At the r²SCAN level, Li5TiNAs2 (P4/mmm) shows a volume of the unit cell (Z = 1) of 123.3 Å³. At the r²SCAN level, LaCu₂Au₄ (I4/mmm, No. 139) shows a volume of the conventional unit cell of 259.3 Å³ and a number of formula units Z of 2. According to r²SCAN, SnSi₂O₆ (C2, No. 5) has a volume of the unit cell (Z = 2) of 252.8 Å³. At the GGA-PBE level, SnGe (Fmmm, No. 69) shows a volume of the conventional unit cell of 385.8 Å³, a number of atoms in the cell of 16 and a volume per atom of 24.11 Å³. According to GGA-PBEsol, HfTa₃Si₄ (Pmmn, No. 59) has a volume of the conventional unit cell of 252.9 Å³ and a number of formula units Z of 2. According to MACE-MPA-0 (machine-learned potential), NbWRuCu₅ (Pmm2, No. 25) has a volume of the unit cell of 109.7 Å³ and a number of atoms in the cell of 8. At the r²SCAN+rVV10 level, Y₂ZrGeTe₆ (P-1, No. 2) shows a cell volume of 1320 Å³ and a number of formula units Z of 4. At the r²SCAN level, GaP₃O₉ (P2₁/c, No. 14) shows a volume of the conventional unit cell of 755.6 Å³ and a number of formula units Z of 4. At the LDA level, PNO (I212121) shows a volume of the conventional unit cell (12 atoms) of 147.4 Å³. At the PET-OMat-S (machine-learned potential) level, In₄NPAs₂ (Cm, No. 8) shows a unit cell volume (32 atoms) of 798.2 Å³ and a volume per atom of 24.95 Å³. According to r²SCAN, Cs2TlCuF6 (C2/m) has a unit cell volume (40 atoms) of 743.6 Å³. At the GGA-PBEsol level, InScGa2O6 (R3) shows a unit cell volume (hexagonal axes) of 326.5 Å³, a number of atoms in the cell of 30 and a volume per atom of 10.88 Å³. At the r²SCAN level, Co₄ZnGa₃ (R-3m, No. 166) shows a cell volume (hexagonal axes, 24 atoms) of 277.9 Å³. At the GGA-PBE level, defect chalcopyrite HgIn₂Se₄ shows a volume of the unit cell of 427.1 Å³ and a number of atoms in the cell of 14. According to optB88-vdW, BaHfP₂ (C2/m, No. 12) has a unit-cell volume (8 atoms) of 197.3 Å³. At the r²SCAN level, Ni₅IrIn₃PbSn₂ (Pmm2, No. 25) shows a volume of the unit cell (12 atoms) of 213.8 Å³. According to SevenNet-l3i5 (machine-learned potential), Ba₃ZrNbSnO₉ (Amm2, No. 38) has a cell volume V (30 atoms) of 448.1 Å³. According to GGA-PBEsol, V3CdN2 (P63/mmc) has a volume of the conventional unit cell (12 atoms) of 133.4 Å³. According to r²SCAN, In₃AlSb₄ (P4/mmm, No. 123) has a volume of the unit cell of 217.5 Å³, a number of formula units Z of 1 and a volume per atom of 27.18 Å³. At the PET-OMat-S (machine-learned potential) level, NbMoN (P4/nmm, No. 129) shows a volume of the unit cell (6 atoms) of 75.99 Å³ and a volume per atom of 12.66 Å³. According to SevenNet-l3i5 (machine-learned potential), SrCeNiO₄ (I4mm, No. 107) has a conventional cell volume of 186.1 Å³ and a number of atoms in the cell of 14. At the r²SCAN level, Ca₂CuGa₇ (P4mm, No. 99) shows a unit cell volume (10 atoms) of 189.0 Å³ and a volume per atom of 18.90 Å³. According to SevenNet-l3i5 (machine-learned potential), Ti₅PdSb₂ (I4/mcm, No. 140) has a unit cell volume of 582.1 Å³ and a number of atoms in the cell of 32. At the HSE03+SOC level, IrGa2Al6 (P-62m) shows a volume of the unit cell (Z = 1) of 149.6 Å³ and a volume per atom of 16.62 Å³. According to r²SCAN, Sr2CaSbO6 (C2/m) has a unit cell volume of 287.2 Å³ and a number of formula units Z of 2. According to LDA, portlandite Ca(OH)₂ has a unit cell volume of 48.95 Å³ and a number of atoms in the cell of 5. At the r²SCAN level, GeSbAs (Pnma) shows a cell volume V (Z = 4) of 320.2 Å³. At the r²SCAN level, Mo₅MnRh₆ (Cmmm, No. 65) shows a unit cell volume of 345.4 Å³ and a number of atoms in the cell of 24. At the SevenNet-l3i5 (machine-learned potential) level, Zr₆AuGa (Pm-3, No. 200) shows a cell volume (8 atoms) of 169.5 Å³. According to GGA-PBEsol, Ag₂ZnZrTe₄ (I-4, No. 82) has a volume of the conventional unit cell (Z = 2) of 496.4 Å³. According to r²SCAN, Ce₂SbO₂ (P-3m1, No. 164) has a cell volume of 104.8 Å³ and a number of atoms in the cell of 5. At the PET-OMat-S (machine-learned potential) level, rock-salt ZnO shows a unit cell volume of 81.78 Å³, a number of formula units Z of 4 and a volume per atom of 10.22 Å³.